Simulation summary

[DFT-LDA] BiBa3NaO6 (space group R-3c), uniaxially strained by -1% along [1-100]: conduction-band effective mass = 0.51 m_e
[r²SCAN+rVV10] CeLi2Br2Cl4 (space group C2/m), NM calculation: theoretical density = 3.42 g cm⁻³, crystal binding energy relative to isolated atoms = 3.80 eV/atom